Computed values

tetragonal Ti2TaBi (P4/mmm)
functional: PET-OMAD-S (machine-learned potential)
lowest optical phonon frequency at Γ (imaginary shown as negative): 97.29 1/cm
orientation-averaged linear thermal expansion coefficient αL(300 K): 11.92 ppm/K
linear thermal expansivity normal to the c-axis at 300 K: 6.558 ppm/K
linear thermal expansivity along c at 300 K: 22.66 ppm/K
average Grüneisen parameter at 300 K: 1.902
Cp at 300 K: 97.04 J/(mol K)

orthorhombic ordered Sc0.6Al0.4N (Immm)
functional: PET-OMAD-S (machine-learned potential)
lowest optical phonon frequency at Γ (imaginary shown as negative): 113.5 1/cm
orientation-averaged linear thermal expansion coefficient αL(300 K): 8.902 ppm/K
average Grüneisen parameter at 300 K: 1.919
Cp at 300 K: 37.26 J/(mol K)
entropy at 298.15 K: 29.82 J/(mol K)

orthorhombic KTe (dipotassium ditelluride) (Pbam)
functional: PET-OMAD-S (machine-learned potential)
lowest optical phonon frequency at Γ (imaginary shown as negative): 13.88 1/cm
orientation-averaged linear thermal expansion coefficient αL(300 K): 41.53 ppm/K
average Grüneisen parameter at 300 K: 1.728
Cp at 300 K: 3.139 k_B per atom
entropy at 298.15 K: 5.892 k_B per atom

AgS2 (Pa-3)
functional: PET-OMAD-S (machine-learned potential)
lowest optical phonon frequency at Γ (imaginary shown as negative): 52.32 1/cm
orientation-averaged linear thermal expansion coefficient αL(300 K): 14.66 ppm/K
average Grüneisen parameter at 300 K: 1.475
Cp at 300 K: 70.32 J/(mol K)
entropy at 298.15 K: 107.94 J/(mol K)

trigonal Sr2CaTe3 (P-3m1)
functional: PET-OMAD-S (machine-learned potential)
lowest optical phonon frequency at Γ (imaginary shown as negative): 65.66 1/cm
orientation-averaged linear thermal expansion coefficient αL(300 K): 15.27 ppm/K
linear thermal expansivity normal to the c-axis at 300 K: 19.45 ppm/K
linear thermal expansivity along c at 300 K: 6.900 ppm/K
average Grüneisen parameter at 300 K: 1.406
Cp at 300 K: 148.98 J/(mol K)

tetragonal WMo2Ta (P4/mmm)
functional: PET-OMAD-S (machine-learned potential)
lowest optical phonon frequency at Γ (imaginary shown as negative): 108.6 1/cm
orientation-averaged linear thermal expansion coefficient αL(300 K): 5.470 ppm/K
linear thermal expansivity normal to the c-axis at 300 K: 5.401 ppm/K
linear thermal expansivity along c at 300 K: 5.609 ppm/K
average Grüneisen parameter at 300 K: 1.659
Cp at 300 K: 94.60 J/(mol K)

orthorhombic Al2Se3 (dialuminum triselenide) (Imm2)
functional: DFT-r2SCAN
lowest optical phonon frequency at Γ (imaginary shown as negative): 59.92 1/cm
orientation-averaged linear thermal expansion coefficient αL(300 K): 8.456 ppm/K
average Grüneisen parameter at 300 K: 0.554
Cp at 300 K: 112.35 J/(mol K)
entropy at 298.15 K: 156.25 J/(mol K)
observed: Al2Se3 (monoclinic, Cc): heat capacity 118 J/(mol K) (298.15 K); Al2Se3 (phase not stated): standard entropy 37 cal/(mol K) (298 K)

hcp strontium (Sr) (P63/mmc)
functional: DFT-r2SCAN
lowest optical phonon frequency at Γ (imaginary shown as negative): 40.98 1/cm
orientation-averaged linear thermal expansion coefficient αL(300 K): 18.62 ppm/K
linear thermal expansivity normal to the c-axis at 300 K: 19.09 ppm/K
linear thermal expansivity along c at 300 K: 17.69 ppm/K
average Grüneisen parameter at 300 K: 0.900
Cp at 300 K: 26.03 J/(mol K)
observed: Sr (Fm-3m): linear thermal expansion coefficient 22.5 10⁻⁶/K (298 K), linear thermal expansion coefficient 22 10⁻⁶/K, Grüneisen parameter 0.9, heat capacity 25.1 J/(mol K) (298 K); Sr (fcc, Fm-3m): linear thermal expansion coefficient 23 10⁻⁶/K (293 K)

orthorhombic ordered Ge0.5Si0.5O2 (Cmmm)
functional: DFT-PBEsol
lowest optical phonon frequency at Γ (imaginary shown as negative): 181.5 1/cm
orientation-averaged linear thermal expansion coefficient αL(300 K): 4.715 ppm/K
average Grüneisen parameter at 300 K: 1.194
Cp at 300 K: 47.61 J/(mol K)
entropy at 298.15 K: 33.96 J/(mol K)

RbLiS (P4/nmm)
functional: PET-OMAD-S (machine-learned potential)
lowest optical phonon frequency at Γ (imaginary shown as negative): 74.81 1/cm
orientation-averaged linear thermal expansion coefficient αL(300 K): 29.11 ppm/K
linear thermal expansivity normal to the c-axis at 300 K: 35.11 ppm/K
linear thermal expansivity along c at 300 K: 17.12 ppm/K
average Grüneisen parameter at 300 K: 1.370
Cp at 300 K: 71.10 J/(mol K)

orthorhombic SnSSe (I212121)
functional: DFT-PBEsol
lowest optical phonon frequency at Γ (imaginary shown as negative): 28.98 1/cm
orientation-averaged linear thermal expansion coefficient αL(300 K): 13.44 ppm/K
average Grüneisen parameter at 300 K: 0.304
Cp at 300 K: 70.17 J/(mol K)
entropy at 298.15 K: 119.82 J/(mol K)

hexagonal BaAs (P-6m2)
functional: DFT-r2SCAN
lowest optical phonon frequency at Γ (imaginary shown as negative): 81.08 1/cm
orientation-averaged linear thermal expansion coefficient αL(300 K): 12.39 ppm/K
linear thermal expansivity normal to the c-axis at 300 K: 11.15 ppm/K
linear thermal expansivity along c at 300 K: 14.86 ppm/K
average Grüneisen parameter at 300 K: 1.093
Cp at 300 K: 49.32 J/(mol K)

monoclinic Ba2ScTaO6 (C2/m)
functional: DFT-PBEsol
lowest optical phonon frequency at Γ (imaginary shown as negative): 85.61 1/cm
orientation-averaged linear thermal expansion coefficient αL(300 K): 7.590 ppm/K
average Grüneisen parameter at 300 K: 1.503
Cp at 300 K: 207.2 J/(mol K)
entropy at 298.15 K: 238.6 J/(mol K)

anatase titanium(IV) oxide (TiO2)
functional: DFT-r2SCAN
lowest optical phonon frequency at Γ (imaginary shown as negative): 150.7 1/cm
orientation-averaged linear thermal expansion coefficient αL(300 K): 4.915 ppm/K
linear thermal expansivity normal to the c-axis at 300 K: 3.863 ppm/K
linear thermal expansivity along c at 300 K: 7.020 ppm/K
average Grüneisen parameter at 300 K: 1.042
Cp at 300 K: 55.41 J/(mol K)
observed: linear thermal expansion coefficient 10.2 10⁻⁶/K (anatase, polycrystal), linear thermal expansion coefficient 4.68 10⁻⁶/K (anatase, in the basal plane, 313 K), linear thermal expansion coefficient 8.19 10⁻⁶/K (anatase, along c, 313 K), heat capacity 55.48 J/(mol K) (anatase, 298 K); TiO2 (phase not stated): Grüneisen parameter 1.72

tetragonal HfGeTe (P4/nmm)
functional: PET-OMAD-S (machine-learned potential)
lowest optical phonon frequency at Γ (imaginary shown as negative): 78.74 1/cm
orientation-averaged linear thermal expansion coefficient αL(300 K): 10.72 ppm/K
average Grüneisen parameter at 300 K: 1.643
Cp at 300 K: 73.23 J/(mol K)
entropy at 298.15 K: 112.53 J/(mol K)

IrPt3 (Pmmm)
functional: DFT-PBEsol
lowest optical phonon frequency at Γ (imaginary shown as negative): 83.20 1/cm
orientation-averaged linear thermal expansion coefficient αL(300 K): 7.672 ppm/K
average Grüneisen parameter at 300 K: 2.550
Cp at 300 K: 102.28 J/(mol K)
entropy at 298.15 K: 157.56 J/(mol K)